Simulation summary

Q: What does HSE06 hybrid DFT give for the (11-20) surface of Zr2TaMoC4 in R3m (4.8 Å film) (remark: doubtful: it includes the strain energy of another functional's geometry)?
A: The surface energy is 3.30 J/m².

Q: What does r2SCAN meta-GGA give for La2Pd5Ga5 in Pmmm?
A: The unscreened plasma energy of free electrons is 4.57 eV, the least unscreened plasma energy over polarisations is 4.48 eV, the lowest plasmon is 13.04 eV, the plasmonic quality −ε1/ε2 at 633 nm is 0.27, the sunlight absorbed by an opaque piece is 37 % and the daylight through a 10 nm film is 34 %.

Task: estimate the r2SCAN meta-GGA result for Cs2SICl3Br2 in Fmm2.
Answer: hole mass (harmonic mean over directions) 1.129 m_e, highest zone-centre vibration of the computed cell 311.1 cm⁻¹ and energy of mixing from Cs2SCl4Br2 and Cs2SI4Br2 in the I4/mmm structure 14.12 meV/atom

Q: What does r2SCAN+rVV10 shifted to the HSE06 gap give for C13H13N3O2S in P-1?
A: The onset of direct absorption at 1 per μm is 3.65 eV, the computed onset above band gap is 0.06 eV, the onset of direct absorption at 10 per μm is 3.78 eV, the direct absorption at 589 nm is 0.00 per μm and the efficiency of an ideal solar cell 0.5 μm thick by direct absorption is 0.7 %.

Task: estimate the r2SCAN meta-GGA result for ScHf3As4 in I4/mmm.
Answer: mean Bader basin volume (Sc) 10.8 Å³, mean Bader basin volume (Hf) 14.2 Å³ and mean Bader basin volume (As) 26.2 Å³

Task: estimate the r2SCAN with HSE06 band edges result for a F self-interstitial in matlockite-type SrClF (in the growth limit that most favours this defect) (remark: further charges may be stable).
Answer: formation energy with Fermi level at valence band top (charge +1) 1.22 eV, formation energy with Fermi level at valence band top (charge 0) 3.04 eV and formation energy with Fermi level at valence band top (charge -1) 5.03 eV

Task: estimate the r2SCAN+U result for brownmillerite-type Ca2MnFeO5 (T = 600 K).
Answer: lattice thermal conductivity within one 100 nm grain (a) 2.3 W/(m K), lattice thermal conductivity within one 100 nm grain (b) 2.1 W/(m K) and lattice thermal conductivity within one 100 nm grain (c) 2.4 W/(m K)

Q: What does r2SCAN meta-GGA give for Ba2RhTaO6 in Fm-3m?
A: The bulk modulus is 178 GPa.

Q: What does HSE06 hybrid DFT give for an interstitial Li atom complexed with Ca replacing Hf in monoclinic HfO2 in P2_1/c (remark: at or just beyond a band edge in HSE06)?
A: The transition level above valence band (-1/-2) is 5.74 eV and the transition level below conduction band (-1/-2) is -0.05 eV.

Q: What does SevenNet-0+D3(BJ) (machine-learned potential) give for SiP2O6F2 in P-3?
A: The energy of formation is -2.48 eV per atom.

Q: What does r2SCAN meta-GGA give for Ag3AuIn in Pnma?
A: The energy of formation is -0.07 eV per atom.

Task: estimate the r2SCAN meta-GGA result for LaB in Cmcm (spin-orbit: if heavy).
Answer: logarithmic mean energy of the phonons that couple in r2SCAN, with any correction for spin-orbit coupling 14.7 meV, London penetration depth without defects in r2SCAN, with any correction for spin-orbit coupling 53 nm, coherence length without defects in r2SCAN, with any correction for spin-orbit coupling 242 nm, spread of the superconducting gap over the Fermi surface in r2SCAN, with any correction for spin-orbit coupling 80 % and product of λ and the phonons' mean square energy in r2SCAN, with any correction for spin-orbit coupling 436 meV²

Q: What does r2SCAN+SOC give for holes in Cu2CdSnTeSe3 in Cm (remark: The undoped crystal's own electrons and holes change the coefficient by 10 μV/K or more up to 10¹⁹ per cm³ at 300 K, up to 10²⁰ at 600 K and up to 10²⁰ at 900 K, and the second set's often at heavier doping and lower temperature too. Those values, of which some even have their sign reversed, hang on the gap, and on giving electrons and holes the same relaxation time. r2SCAN usually makes a gap too narrow. HSE06 gives these bands a gap of 0.53 eV)?
A: The Seebeck coefficient at 300 K (doping 1e+18 per cm³) is -36 μV/K, the Seebeck coefficient at 300 K (doping 1e+19 per cm³) is 184 μV/K, the Seebeck coefficient at 300 K (doping 1e+20 per cm³) is 126 μV/K and the Seebeck coefficient at 300 K (doping 1e+21 per cm³) is 57 μV/K.

Q: What does HSE06 hybrid DFT give for the MgMo2O7 (1 1 -2) surface in P2_1/c (terminated by O (out of 3 O), with O (out of MoO2), half a layer of O, O, MoO (out of MoO2), MoO, 2 O (out of 3 O) and MgO beneath, from the bulk band edges)?
A: The surface ionization energy is 10.04 eV.

Q: What does r2SCAN+rVV10 give for Y(HSeO3)(SeO3)·2H2O in P2_12_12_1?
A: The elastic constant (C11) is 101 GPa, the elastic constant (C12) is 24.9 GPa, the elastic constant (C13) is 23.3 GPa, the elastic constant (C22) is 93.0 GPa, the elastic constant (C23) is 15.1 GPa and the elastic constant (C33) is 51.2 GPa.

Task: estimate the DFT (PBEsol) result for Na4RaP2 in R-3m (-2% uniaxial strain along [1-100]).
Answer: lowest optical phonon at the zone centre (negative if imaginary) 54.23 cm⁻¹

Task: estimate the r2SCAN meta-GGA result for MgAl10O16 in R3m (remark: signs depend on the cell's orientation).
Answer: piezoelectric stress coefficient (e15) 0.14 C/m², piezoelectric stress coefficient (e22) 0.22 C/m², piezoelectric stress coefficient (e31) 0.08 C/m² and piezoelectric stress coefficient (e33) -0.19 C/m²

Task: estimate the r2SCAN+D3(BJ) result for SnPt2SSe5 in P3m1.
Answer: energy of formation -0.46 eV per atom

Task: estimate the r2SCAN+rVV10 result for Y3Al5O12 (110) (Ia-3d) on top of VFeSb (110) (F-43m).
Answer: work of separation 1.94 J/m², shortest distance across 1.77 Å and interface dipole -0.0436 eV

Q: What does r2SCAN meta-GGA give for SmOs4B4 in P4_2/n?
A: The shear modulus is 104 GPa, the Young's modulus is 277 GPa, the Poisson ratio is 0.33, the density is 13.9 g/cm³, the hydrostatic bulk modulus is 273 GPa and the universal anisotropy index is 0.82.

Task: estimate the WC result for YGe3 in Cmcm (under uniaxial strain of +2% in the [010] direction, other dimensions fixed).
Answer: density of states within about 0.2 eV of the Fermi level 0.309 states/eV per atom

Task: estimate the r2SCAN meta-GGA result for Sc4Au2O in I4/mmm.
Answer: computed band gap 0.00 eV

Task: estimate the r2SCAN+rVV10 result for RbPbAs in P6_3mc.
Answer: electron mass (in the ab plane) 0.25 m_e and electron mass (along c) 0.53 m_e

Q: What does r2SCAN meta-GGA give for Dy5Si3B in P6_3/mcm?
A: The reflectance (450 nm) is 44 %, the reflectance (550 nm) is 44 %, the reflectance (633 nm) is 46 % and the reflectance (650 nm) is 46 %.

Q: What does r2SCAN+U give for Na4Cu3FeO8 in R-3m?
A: The lowest optical vibration at Γ is 180 cm⁻¹.

Task: estimate the r2SCAN+rVV10 result for VF5 in P2_12_12_1.
Answer: energy of formation -2.95 eV per atom
In experiments on VF5 (orthorhombic, Pnma), the formation enthalpy is -1481 kJ/mol.

Q: What does r2SCAN+rVV10 give for Sr3Pt2Bi4 in C2/m?
A: The energy of formation is -0.76 eV per atom.

Task: estimate the PBEsol+DMFT result for Pt replacing Al in β-NiAl (1 out of 16).
Answer: largest lasting moment of a d shell in the paramagnet 0.049 μB and largest instantaneous moment of a d shell 0.942 μB

Task: estimate the r2SCAN meta-GGA result for CoSn in C2/m.
Answer: states at Fermi level with spin-orbit coupling 0.44 per eV per atom

Q: What does DFT-LDA give for Hg2PoTe in P4/mmm?
A: The volume is 27.8 Å³ per atom.

Q: What does r2SCAN meta-GGA give for La8InAl7O24 in Pm-3m?
A: The electrons per atom (filled shells, La 5d) is 1.1, the band centre from the valence band top (filled shells, La 5d) is -2.60 eV, the electrons per atom (filled shells, La 4f) is 0.2, the band centre from the valence band top (filled shells, La 4f) is -1.63 eV, the electrons per atom (filled shells, In 5s) is 0.4 and the band centre from the valence band top (filled shells, In 5s) is -6.18 eV.

Task: estimate the r2SCAN meta-GGA result for TaMnCo4 in F-43m.
Answer: interband ε2 (0.5 eV) 76, interband ε2 (0.75 eV) 77, interband ε2 (1 eV) 57, interband ε2 (1.25 eV) 42, interband ε2 (1.5 eV) 29 and interband ε2 (2 eV) 28